Task: estimate the r2SCAN result for VBiAgO₅ (P1̄).
Answer: maximum local spin magnetic moment μ_spin within a sphere 0.41 μB

Task: estimate the r2SCAN+rVV10 result for MnBaSi (P4/nmm).
Answer: maximum local spin magnetic moment μ_spin within a sphere 3.91 μB